DFT results

compound  space group  method  result
2H-MoTe2  -  rVV10  cell volume (6 atoms) 159.4 Å³; volume per atom 26.57 Å³
AlS  R-3m  r²SCAN+rVV10  cell volume (hexagonal axes, 12 atoms) 262.8 Å³; volume per atom 21.90 Å³
Ag2CaS2  P-3m1  r2SCAN  cell volume 103.6 Å³; number of atoms in the cell 5
cubic perovskite O3PbSn  -  PBEsol  cell volume 67.54 Å³; number of formula units Z 1
BiNdOSe2  P4/nmm  optB86b-vdW  cell volume (Z = 2) 244.9 Å³
La6SSb3Se2  C2/m  r2SCAN  cell volume 758.7 Å³; number of atoms in the cell 24
B3CFe8  P422  OFR2  cell volume 105.6 Å³; number of atoms in the cell 12
IrRu  Cmmm  PBEsol  cell volume (4 atoms) 56.74 Å³
Pb2Pd2Sr  P4/nmm  PET-MAD-S 1.6 (machine-learned potential)  cell volume 252.6 Å³; number of atoms in the cell 10
Cu5Pd4Sb  P-1  r2SCAN  cell volume (Z = 1) 138.6 Å³; volume per atom 13.86 Å³
CaIn5Pd  P4/mmm  r²SCAN+SOC  cell volume 166.1 Å³; number of atoms in the cell 7; volume per atom 23.73 Å³
AgGaPb2S4  Pmn21  r2SCAN  cell volume 438.6 Å³; number of atoms in the cell 16
GePbSSe  Pm  rev-vdW-DF2  cell volume (8 atoms) 201.2 Å³
MgRh4Y3  R-3m  r2SCAN  cell volume (hexagonal axes) 448.6 Å³; number of atoms in the cell 24
CTe2  P42/mnm  r²SCAN+D3(BJ)-ATM  cell volume 221.1 Å³; number of atoms in the cell 6; volume per atom 36.86 Å³
Ac2O2S  I4/mmm  r2SCAN  cell volume (10 atoms) 218.0 Å³; volume per atom 21.80 Å³